DFT results

According to r²SCAN+rVV10, NaB3S5 in P1 has a shear modulus G of 17 GPa and a Young modulus of 44 GPa.